Computed values

Within LDA, ordered BiI1.5Cl1.5 [C2] is found to have a ρ_calc of 5.21 g/cc.
Within r²SCAN, Ru2VGa [Cmcm] is found to have a decomposition energy ΔEd (compound minus competing phases) of 28 meV/atom and a density of states at the Fermi energy of 0.13 per eV per atom.
Sr2RhH5 [P4/nmm] was studied in r²SCAN+rVV10, where its volume equals 14 Å³/atom.
Within r²SCAN+rVV10, LaIn3 [Pm-3m] is found to have a magnetic moment of 0.0 Bohr magnetons per atom.
Within r²SCAN+rVV10 with independent particles and r²SCAN+rVV10's gap, where absorption reaches 1 per μm, Rb3OBr [Pm-3m] is found to have a photon energy at α = 1 × 10⁴ cm⁻¹ of 0.93 eV.
IrRh [P4/mmm] was studied in r²SCAN, where its density of states within about 0.4 eV of the Fermi energy equals 1.132 states/eV per atom and its mixing energy relative to Ir and Rh in the Fm-3m structure equals -16.39 meV/atom.
Within PBE0@PBE, iridium triantimonide (IrSb3) [Im-3] (+0.8% uniaxial strain along [111]) (remark: doubtful: the smearing may have much effect on the result) is found to have a calculated Eg of 1.1 eV.
RbMg2InCl6 [Fm-3m] was studied in HSE06+D3, where its calculated Eg equals 4.8 eV.